At the r²SCAN level, monoclinic ordered Ti0.75Zr0.25Ru (No. 12) shows an atomic volume of 15.2 Å^3/atom.
According to r²SCAN, rhombohedral Sr2HgOsO6 (No. 146) has a shortest Os–O bond length of 1.85 Å, a shortest Hg–O bond length of 2.20 Å and a shortest Sr–O bond length of 2.44 Å.
According to r2SCAN+rVV10, the (0001) surface plane of h-BN (top layer BN, then BN) has a Δz of surface B (positive away from the slab center) of 0.02 Å and a Δz of surface N (positive away from the slab center) of 0.02 Å.
According to r2SCAN+rVV10, Rb2Hg2PdBr8 (C2/m) has a rubidium phonon band centre of 68 cm⁻¹, a mercury phonon band centre of 64 cm⁻¹, a palladium phonon band centre of 150 cm⁻¹ and a bromine phonon band centre of 102 cm⁻¹.
According to r²SCAN, tetragonal SrPa2PuO8 (No. 119) has a μ_Pu of 3.63 μB.
At the r²SCAN level, BaMgPtGe2 (I-4m2) shows a shortest Mg–Ge bond length of 2.64 Å, a shortest Pt–Ge bond length of 2.64 Å and a shortest Ba–Ge bond length of 3.43 Å.
According to r²SCAN, monoclinic Ca2(Cl2)(SO4)2 (No. 12) has an effective mass of electrons of 2.90 mₑ.
At the r²SCAN level, tetragonal BaZnAsF (No. 129) shows a Ba 5p electron count per atom (filled states) of 6.0, a mean energy of the filled barium 5p states measured from the valence band edge of -13.12 eV, a Zn 3d electron count per atom (filled states) of 10, a mean energy of the filled zinc 3d states measured from the valence band edge of -7.14 eV, an As 4s electron count per atom (filled states) of 1.8 and a mean energy of the filled arsenic 4s states measured from the valence band edge of -10.41 eV.
At the r²SCAN level, Mn3Co4Si (I4/mmm) shows a G-modulus of 127 GPa, a modulus of elasticity of 319 GPa, a Poisson's coefficient ν of 0.26, a density of 7.96 g/cm^3, a K of 220 GPa and a universal anisotropy factor AU of 0.58.
According to PET-OMat-S (machine-learned potential), tetragonal Mn4NiAl5 (No. 123) (-2% (100) biaxial strain) has an energy difference ΔE with respect to the unstrained lattice of 9.578 meV atom⁻¹ and a mean biaxial stress (tension positive) of -5.956 GPa.
At the r2SCAN+rVV10 shifted to the HSE06 gap level, C6H8N6O4 (P-1) shows a static refractive index n(0) of 1.78, an electronic contribution to the dielectric constant of 3.16, an optical constant n at 589 nm of 1.82, a Δn(λ → ∞) of 0.476, a birefringence at 589 nm of 0.533 and a V-number of 22.
According to r2SCAN+rVV10, Pnma Li3PO4(101) on Pmc21 AlInN2(010) [wurtzite (10-10)] has a shortest film–substrate distance of 1.90 Å.
At the r²SCAN level, the (102) surface plane of orthorhombic La13Bi11O24Se12 (No. 38) (remark: may be polar) shows a surface energy σ of 0.89 J m⁻².
According to r2SCAN + SOC, rhombohedral Na3Ir(NO2)6 (No. 166) has a valence-band spin-splitting energy of 0.00 meV, a VB spin-splitting coefficient α of 0.00 eV Å, a magnitude of the conduction-band spin splitting of 0.00 meV and a CB spin-splitting coefficient α of 0.00 eV Å.
According to HSE06, Ta on Ge's site in amorphous GeO2 (remark: this method failed its lab check; a learned potential made the glass; the carrier often lies away from the defect) has a standard deviation of the (+1/0) charge transition level above the VBM across sites of 0.39 eV, a standard deviation of the (0/-1) charge transition level above the VBM across sites of 0.49 eV and a standard deviation of the (+1/-1) charge transition level above the VBM across sites of 0.31 eV.
At the PBEsol level, tetragonal CsMg4PAs2 (No. 123) (-1% (100) biaxial strain) (remark: doubtful) shows a static dielectric constant ε0 of 13.5.